Computed values

interface between amorphous Ti0.5Zr0.5O1.71N0.19 and 4H-SiC | r2SCAN with hybrid band edges (remark: a learned potential made the glass) | valence band offset (VBO, barrier for holes from 4H-SiC into Ti0.5Zr0.5O1.71N0.19): 1.594 eV
orthorhombic PbSe2 (space group Pbcn) | PBE0 | calculated electronic band gap: 1.28 eV
triclinic Nb12MoO33 (space group P1) | r2SCAN | mean Bader atomic volume of niobium: 9.3 Å³ | mean Bader atomic volume of molybdenum: 10.4 Å³ | mean Bader atomic volume of oxygen: 15.1 Å³
BaSnV2O8 (space group C2/m) | r2SCAN | atomic volume: 15.9 A^3/atom